Simulation summary

1. rhombohedral BiGa3(BO3)4 [R32, no. 155], conduction electrons: HSE06 + spin-orbit coupling Seebeck coefficient S at T = 600 K and doping concentration 1e+18 cm⁻³ -766 μV/K, Seebeck coefficient S at T = 600 K and doping concentration 1e+19 cm⁻³ -568 μV/K, Seebeck coefficient S at T = 600 K and doping concentration 1e+20 cm⁻³ -369 μV/K, Seebeck coefficient S at T = 600 K and doping concentration 1e+21 cm⁻³ -169 μV/K
2. triclinic KH2PO4 (monopotassium phosphate) [P-1, no. 2], holes: r2SCAN + spin-orbit coupling (remark: The holes are so heavy that they may hop rather than move in bands, which the calculation assumes) Seebeck coefficient S at T = 600 K and doping concentration 1e+18 cm⁻³ 783 μV/K, Seebeck coefficient S at T = 600 K and doping concentration 1e+19 cm⁻³ 585 μV/K, Seebeck coefficient S at T = 600 K and doping concentration 1e+20 cm⁻³ 386 μV/K, Seebeck coefficient S at T = 600 K and doping concentration 1e+21 cm⁻³ 186 μV/K